First-principles data

1. HfZrSrBaO<sub>6</sub> in Pmmm, no. 47: SevenNet-0 (machine-learned potential) volume of the unit cell (10 atoms) 148.0 Å³